Calculated properties

With DFT-r2SCAN, we obtain for a neutral silver vacancy defect (VAg) in Ag2GeS3 (Cmc21, no. 36) (Ag-rich conditions) a unrelaxed formation energy of 1.11 eV.
With r2SCAN+D3, we obtain for glassy Ge–As–Sb–Se (15 at.% Ge, 5 at.% As, 18 at.% Sb and 62 at.% Se) (remark: a learned potential made the glass) a formation energy of -0.169 eV/atom.
Calculations on MgOsO4 (Cmmm, no. 65) with DFT-HSE06 yield a computed least direct gap of 1.72 eV, a computed band gap with spin-orbit coupling of 1.82 eV and a computed least direct gap with spin-orbit coupling of 1.82 eV.
With HSE06, on the structure from r2SCAN, we obtain for GaMoO4 (I41md, no. 109) an electronic permittivity of 5.23.
With DFT-PBEsol, we obtain for Sr6Ir3Zn2Cd (Cm, no. 8) a computed band gap of 0.00 eV.
With r2SCAN+U, we obtain for IrVO4 (I41md) a volume of 10.3 Å³/atom.
Calculations on 3C-SiC with DFT-r2SCAN yield a band edge's slope at 300 K (valence edge at a fixed lattice) of 0.11 meV/K, a band edge's zero point shift (valence edge at a fixed lattice) of 120 meV and a band edge's shift at 300 K (valence edge at a fixed lattice) of 136 meV.
With HSE06+D3, we obtain for AlGaTe2 (Cm, no. 8) ((001) biaxial strain, ε = +3%) a computed band gap of 1.12 eV.